Simulation summary

compound	space group	system	method	remark	result
Mg5Ni	Pmma	-	r²SCAN	-	reflectance at a wavelength of 450 nm 81 %; reflectance at a wavelength of 550 nm 77 %; reflectance at a wavelength of 633 nm 74 %; reflectance at a wavelength of 650 nm 73 %
Y8SiTe4Se3	R-3m	-	r²SCAN+rVV10	-	reflectance at a wavelength of 450 nm 26 %; reflectance at a wavelength of 550 nm 28 %; reflectance at a wavelength of 633 nm 30 %; reflectance at a wavelength of 650 nm 32 %
BiLi2AsO6	C2	-	r²SCAN	-	atomic volume 11.3 Å^3/atom
AuTeSe4	C2/m	-	r²SCAN+rVV10	-	L* value 77; a* (CIELAB colour) -2; colour coordinate b* -5; chroma C* 5
Nb4HfC3	P6_3/mmc	N_C (site 2 of 2), 16.7% N	r²SCAN	-	unit cell dimension a 3.151 Å; c 25.54 Å; average nearest-neighbor distance at the 6-coordinate dopant site 2.268 Å; relative change in mean atomic volume -0.109 %
Cu3Sr2Si	Pmm2	-	r²SCAN	-	width of the hyperbolic region 0.00 eV; absorptive part ε_2 of the interband dielectric function averaged from 800 to 2500 nm 29
La2PdPtZn	P21/m	-	r²SCAN	-	Drude plasma frequency 3.16 eV; root-mean-square Fermi velocity 3.86 ×10⁵ m/s; ρλ 20.6 ×10⁻¹⁶ Ω m²; smallest intraband plasma frequency 2.45 eV; maximum plasma energy ħω_p 3.75 eV; product of bulk resistivity and mean free path (ρ_0λ) along the optimal axis 15.1 ×10⁻¹⁶ Ω m²
NbTiO4	I4_1md	-	HSE06	-	ε_inf 5.74; real part of the refractive index 2.40; birefringence 0.280; reflectivity below the band gap 0.169; electronic contribution to the polarizability 10.0 Å³ per formula unit
Ba3MgNb2O9	P-3m1	neutral O vacancy, site 3e at 0.5 0 0, O-rich	r²SCAN	-	formation energy of the unrelaxed defect 6.69 eV; ΔM_net 0.0 μ_B
CuNiSc	Cmcm	-	r²SCAN	-	ρ (I ∥ a) at 300 K 18 μΩ-cm; electrical resistivity along the b axis at 300 K 26 μΩ-cm; c-axis resistivity at 300 K 20 μΩ-cm
Ga4Zn7La3	C2/m	-	r²SCAN	-	interband contribution to ε_2 at 0.5 eV 61; interband contribution to ε_2 at 0.75 eV 47; interband contribution to ε_2 at 1 eV 46; interband contribution to ε_2 at 1.25 eV 45; interband contribution to ε_2 at 1.5 eV 38; interband contribution to ε_2 at 2 eV 28
GaCaLiN2	P2_1/c	-	r²SCAN	-	specific heat capacity at constant volume c_V (T = 298 K) 0.657 J/(g K)
SnAg2AsTe4	P2/m	-	r²SCAN+rVV10	-	normalized first moment of the occupied As 4s projected density of states about E_F -10.86 eV; electron occupation of the 4p subshell per arsenic atom 3.0; normalized first moment of the occupied As 4p projected density of states about E_F -3.92 eV; electron occupation of the 5s subshell per tellurium atom 1.8; normalized first moment of the occupied Te 5s projected density of states about E_F -11.48 eV; electron occupation of the 5p subshell per tellurium atom 4.3
C12H6KN4O2S	P21/m	(010) surface, ending in O over KC12N4H6S, from the bulk band edges	HSE06	-	CBM depth below vacuum 4.19 eV
Pb3Au	I-42m	-	r²SCAN	-	worst-axis ρ_0λ 25.7 ×10⁻¹⁶ Ω m²
Al2MgO4	I4_1/amd	Ge_Mg, 1 in 4	r²SCAN	-	unit cell dimension a 5.768 Å; c 8.179 Å; average nearest-neighbor distance at the 4-coordinate dopant site 2.076 Å; relative change in mean atomic volume 3.245 %
IrMgSi2	Cmcm	-	r²SCAN	-	Bader partial charge averaged over Mg sites 1.63 e; Bader partial charge averaged over Ir sites -2.41 e; Bader partial charge averaged over Si sites 0.39 e
Chevrel phase Mo6LiSe8	R-3	-	r²SCAN	-	C15 -2.5 GPa
Ca2NiPt4Ga3	P-4m2	-	r²SCAN	-	Bader partial charge averaged over Ca sites 1.45 e; Bader partial charge averaged over Ni sites 0.08 e; Bader partial charge averaged over Pt sites -1.13 e; Bader partial charge averaged over Ga sites 0.51 e
WHfCaO6	P-31c	-	r²SCAN	-	EFG V_zz (Ca) 0.07 ×10²¹ V/m²; asymmetry parameter η of the Ca EFG tensor 0.00; modulus of the calcium nuclear quadrupole coupling e²Qq/h 0.069 MHz; highest zero-field quadrupole resonance frequency of the Ca nuclei 0.015 MHz; EFG V_zz (Hf) 12.5 ×10²¹ V/m²; asymmetry parameter η of the Hf EFG tensor 0.00
MgP2	P4_32_12	mobile holes (h⁺)	HSE06 + SOC	-	absolute Seebeck coefficient S(T = 600 K) at doping level N = 1e+18 cm⁻³ 735 μV K⁻¹; absolute Seebeck coefficient S(T = 600 K) at doping level N = 1e+19 cm⁻³ 536 μV K⁻¹; absolute Seebeck coefficient S(T = 600 K) at doping level N = 1e+20 cm⁻³ 339 μV K⁻¹; absolute Seebeck coefficient S(T = 600 K) at doping level N = 1e+21 cm⁻³ 151 μV K⁻¹
Au4Sb	Imma	-	r²SCAN	-	worst-axis ρ_0λ 25.5 ×10⁻¹⁶ Ω m²
Zn3Pd4La2	Cmce	-	r²SCAN	-	G-modulus 30.0 GPa; elastic modulus (E) 81.8 GPa; Poisson's ratio ν 0.36; mass density 8.78 g/cm³; bulk modulus 98.9 GPa; elastic anisotropy index Aᵁ 0.50
Bi2InMg2	P4/mbm	-	r²SCAN+rVV10	-	electron occupation of the 5s subshell per indium atom 1.8; normalized first moment of the occupied In 5s projected density of states about E_F -4.45 eV; electron occupation of the 5p subshell per indium atom 1.6; electron occupation of the 6s subshell per bismuth atom 1.9; normalized first moment of the occupied Bi 6s projected density of states about E_F -11.04 eV; electron occupation of the 6p subshell per bismuth atom 4.0
PdNiSi2	P2_1/m	Ga at infinite dilution	r²SCAN	it replaces Si	solution energy referenced to the solute chemical potential at saturation 0.11 eV; misfit volume ΔV 1.6 Å³ per solute atom
BiFeLa3	Pm-3m	-	r²SCAN+rVV10	-	magnetic moment 0.00 μ_B/atom
MnPu2N2Te2	C2/m	-	HSE06	-	computed VBM–CBM gap 0.00 eV
InScAg2O4	P-3m1	n-type carriers	HSE06 + SOC	-	max. power factor/τ (T = 300 K) 2.6 ×10¹⁰ W/(m K² s); max. power factor/τ (T = 600 K) 6.9 ×10¹⁰ W/(m K² s); max. power factor/τ (T = 900 K) 11 ×10¹⁰ W/(m K² s)
Ba4AsPBr2	P2/m	-	r²SCAN+rVV10	-	energy above hull (E_hull) 1 meV per atom; E_coh 4.18 eV atom⁻¹; mass density 4.52 g/cm³
C20H10F6	C2/c	-	HSE06	-	computed VBM–CBM gap 2.92 eV
TiCrBiO6	P4_2nm	-	r²SCAN+U	-	phonon free energy F_ph(50 K) 69 meV per atom; phonon free energy F_ph(100 K) 68 meV per atom; phonon free energy F_ph(200 K) 61 meV per atom; phonon free energy F_ph(298 K) 46 meV per atom; phonon free energy F_ph(600 K) -34 meV per atom; phonon free energy F_ph(1000 K) -195 meV per atom
VInO4	F-43m	-	r²SCAN	-	lowest zone-centre optic mode frequency (negative when imaginary) -56.05 1/cm